| compound | symmetry | case | method | avg. distance from Ga to its 14 NNs [Å] | avg. distance from Al to its 14 NNs [Å] |
|---|---|---|---|---|---|
| Re2AlGaSi2 | P2_1/m | 2 + 2 superlattice | r²SCAN | 2.828 | 2.822 |